Calculations on Ca₂Y₈Th₂C₁₅ [P2/m, no. 10] with DFT-PBEsol yield a volume of the conventional unit cell (54 atoms) of 864.5 Å³.